First-principles data

| Compound | Space group | Case | Theory | Remark | Surface energy [J/m2] |
|---|---|---|---|---|---|
| MgCd2Sb6 | I4122 | (110) surface | r2SCAN+rVV10 | - | 0.48 |
| BaCdInBi2 | I-4m2 | (114) surface | r2SCAN+rVV10 | - | 0.34 |
| Zn2HgS3 | Fdd2, orthorhombic | (010) facet, 5.9 Å film | MACE-MPA-0+D3(BJ) (machine-learned potential) | - | 0.56 |
| brownmillerite-type Al2Ca2O5 | - | (110) facet | r²SCAN | may be polar | 2.32 |
| Ga2Co3La | P6/mmm, hexagonal | (20-21) facet | r²SCAN | - | 1.38 |
| VCs2Se3 | Cmcm, orthorhombic | (001) facet | r²SCAN | - | 0.17 |
| Ca2Fe2Si2C | C2/m | (001) surface, ending in Ca over Si | r²SCAN | - | 0.80 |
| PdBaGe3 | I4mm, tetragonal | (100) facet, top layer PdBaGe3, then PdBaGe3 | r²SCAN | - | 0.74 |
| AuRu2Sc3 | P-3m1, trigonal | (10-12) facet | r²SCAN | - | 1.84 |
| In4CdI6 | P4/mnc, tetragonal | (100) facet | r²SCAN | - | 0.11 |
| SiN2 | Pa-3 | (100) surface | r²SCAN | - | 2.50 |
| Y3NiZn3Ge2 | P-62m | (21-30) surface, no spin | r²SCAN | - | 1.36 |